Simulation summary

crystal	symmetry	functional	volume of the unit cell (Z = 2) [Å³]
YCoBN	P4/nmm	MS1	89.61